{"compound": "AlRuCl6", "space_group": "R-3m, rhombohedral", "system": "uniaxial [0001] strain of -2%", "method": "rVV10", "remark": "not the ground state; doubtful: the run may have ended in a false, metastable or unconverged electronic or spin state", "maximum zone-centre vibrational frequency of the computational cell [cm-1]": 382.1}
{"compound": "amorphous Hf0.56Ta0.44O2.22", "method": "r2SCAN+rVV10", "remark": "a learned potential made the glass", "specific mass [g/cm³]": 8.40}
{"compound": "PtLi2O3", "space_group": "C2/m, monoclinic", "system": "at T = 300 K", "method": "r²SCAN", "upper cut-off frequency enclosing 50% of the integrated spectral thermal conductivity κ(ω) [cm-1]": 64, "upper cut-off frequency enclosing 90% of the integrated spectral thermal conductivity κ(ω) [cm-1]": 215}
{"compound": "TiBa2O4", "space_group": "I4/mmm, tetragonal", "method": "r²SCAN", "electron effective mass [m_e]": 0.74}
{"compound": "MnNpO6H2", "space_group": "P-1, triclinic", "method": "r2SCAN+U", "site-projected magnetic moment of Mn [Bohr magnetons]": 3.28, "site-projected magnetic moment of Np [Bohr magnetons]": 0.25}
{"compound": "ScAgH4Cr2O10", "space_group": "P-1, triclinic", "system": "neutral O vacancy (V(O)) (site 3 of 5), supercell size: 36 atoms", "method": "HSE06", "computed occupied-unoccupied gap [eV]": 2.208, "M_tot per cell [Bohr magnetons]": 2}
{"compound": "ScCoNiAl", "space_group": "F-43m", "method": "r²SCAN", "reflectivity at 450 nm [%]": 42, "reflectivity at 550 nm [%]": 50, "reflectivity at 633 nm [%]": 51, "reflectivity at 650 nm [%]": 51}
{"compound": "ferroelectric TaLiO3", "system": "conduction electrons", "method": "r2SCAN+SOC", "largest ratio of power factor to scattering time at 300 K [×10¹⁰ W/(m K² s)]": 30, "largest ratio of power factor to scattering time at 600 K [×10¹⁰ W/(m K² s)]": 65, "largest ratio of power factor to scattering time at 900 K [×10¹⁰ W/(m K² s)]": 85}